First-principles data

a learned potential, harmonic, at constant volume, without any electrons' part, on a structure that the potential relaxed and DFT didn't predicts that Cs4FeMo3O12 (space group Cc) has a constant-volume heat capacity C<sub>V</sub> at 298 K (MLIP, harmonic approximation) of 398 J/(mol K).
PET-MAD, harmonic, at constant volume, on a structure that the potential relaxed and DFT didn't predicts that SnNbF6 (space group Cmce) has a constant-volume heat capacity C<sub>V</sub> at 298 K (MLIP, harmonic approximation) of 170.4 J/(mol K).
a learned potential, harmonic, at constant volume, without any electrons' part, on a structure that the potential relaxed and DFT didn't gives tetragonal Ti<sub>4</sub>N<sub>5</sub> (space group I4/m) a constant-volume heat capacity C<sub>V</sub> at 298 K (MLIP, harmonic approximation) of 160.2 J/(mol K).
a learned potential, harmonic, at constant volume, without any electrons' part, on a structure that the potential relaxed and DFT didn't predicts that rhombohedral SnTi<sub>2</sub>La<sub>4</sub>O<sub>12</sub> (space group R-3) has a constant-volume heat capacity C<sub>V</sub> at 298 K (MLIP, harmonic approximation) of 372 J/(mol K).
a learned potential, harmonic, at constant volume, without any electrons' part, on a structure that the potential relaxed and DFT didn't predicts that tetragonal Nb<sub>2</sub>Ba<sub>3</sub>S<sub>7</sub> (space group I4/mmm) has a constant-volume heat capacity C<sub>V</sub> at 298 K (MLIP, harmonic approximation) of 276 J/(mol K).
PET-MAD, harmonic, at constant volume, on a structure that the potential relaxed and DFT didn't predicts that orthorhombic Bi<sub>2</sub>YNa<sub>2</sub>Cs (space group Pbcm) has a constant-volume heat capacity C<sub>V</sub> at 298 K (MLIP, harmonic approximation) of 146.4 J/(mol K).
a learned potential, harmonic, at constant volume, without any electrons' part, on a structure that the potential relaxed and DFT didn't predicts that triclinic Ta<sub>2</sub>Bi<sub>4</sub>O<sub>11</sub> (space group P-1) has a constant-volume heat capacity C<sub>V</sub> at 298 K (MLIP, harmonic approximation) of 345 J/(mol K). In experiments on Ta2Bi4O11 (phase not stated), the heat capacity is 363.2 J/(mol K) (298.15 K).
PET-MAD, harmonic, at constant volume, on a structure that the potential relaxed and DFT didn't gives trigonal PtBi<sub>2</sub>O<sub>6</sub> (space group P312) a constant-volume heat capacity C<sub>V</sub> at 298 K (MLIP, harmonic approximation) of 177.3 J/(mol K).
PET-OMat, harmonic, at constant volume, on a structure that the potential relaxed and DFT didn't gives monoclinic Y<sub>5</sub>Si<sub>2</sub> (space group C2/m) a constant-volume heat capacity C<sub>V</sub> at 298 K (MLIP, harmonic approximation) of 166.6 J/(mol K).
a learned potential, harmonic, at constant volume, without any electrons' part, on a structure that the potential relaxed and DFT didn't predicts that orthorhombic HgY<sub>3</sub>Se<sub>2</sub> (space group Immm) has a constant-volume heat capacity C<sub>V</sub> at 298 K (MLIP, harmonic approximation) of 144.0 J/(mol K).
PET-MAD, harmonic, at constant volume, on a structure that the potential relaxed and DFT didn't gives hexagonal Ta<sub>2</sub>O<sub>2</sub>N (space group P6<sub>3</sub>/m) a constant-volume heat capacity C<sub>V</sub> at 298 K (MLIP, harmonic approximation) of 93.5 J/(mol K).
a learned potential, harmonic, at constant volume, on a structure that the potential relaxed and DFT didn't gives monoclinic ZrCs<sub>2</sub>Cl<sub>4</sub>F<sub>2</sub> (space group C2/m) a constant-volume heat capacity C<sub>V</sub> at 298 K (MLIP, harmonic approximation) of 207.9 J/(mol K).
a learned potential, harmonic, at constant volume, without any electrons' part, on a structure that the potential relaxed and DFT didn't predicts that tetragonal Ga<sub>4</sub>Zn (space group I4/mmm) has a constant-volume heat capacity C<sub>V</sub> at 298 K (MLIP, harmonic approximation) of 121.5 J/(mol K).
PET-MAD, harmonic, at constant volume, on a structure that the potential relaxed and DFT didn't predicts that orthorhombic Zr<sub>2</sub>SiN<sub>4</sub> (space group Fddd) has a constant-volume heat capacity C<sub>V</sub> at 298 K (MLIP, harmonic approximation) of 118.3 J/(mol K).
a learned potential, harmonic, at constant volume, without any electrons' part, on a structure that the potential relaxed and DFT didn't predicts that tetragonal GaCuTi<sub>6</sub> (space group P4/mmm) has a constant-volume heat capacity C<sub>V</sub> at 298 K (MLIP, harmonic approximation) of 185.6 J/(mol K).
a learned potential, harmonic, at constant volume, without any electrons' part, on a structure that the potential relaxed and DFT didn't gives monoclinic SnCdAg<sub>2</sub>SeS<sub>3</sub> (space group Cm) a constant-volume heat capacity C<sub>V</sub> at 298 K (MLIP, harmonic approximation) of 185.6 J/(mol K).